DFT results

GaScMnS$_{4}$ (Pnma), calculated at 300 K
functional: r²SCAN
cubic forces at classical thermal displacements percent of harmonic: 19
four phonon percent of heat carrying phonons scattering: 9
tunnelling percent of conductivity: 12

Mg$_{2}$CaN$_{2}$ (P$\bar{3}$m1), calculated at 600 K
functional: r²SCAN
cubic forces at classical thermal displacements percent of harmonic: 21
four phonon percent of heat carrying phonons scattering: 13
tunnelling percent of conductivity: 7

Cr$_{3}$C$_{2}$ (Pnma), calculated at 600 K
functional: r²SCAN
cubic forces at classical thermal displacements percent of harmonic: 20
four phonon percent of heat carrying phonons scattering: 5
tunnelling percent of conductivity: 8

Sn$_{3}$O$_{4}$ (Pbam), calculated at 600 K
functional: r²SCAN
cubic forces at classical thermal displacements percent of harmonic: 23
four phonon percent of heat carrying phonons scattering: 19
tunnelling percent of conductivity: 13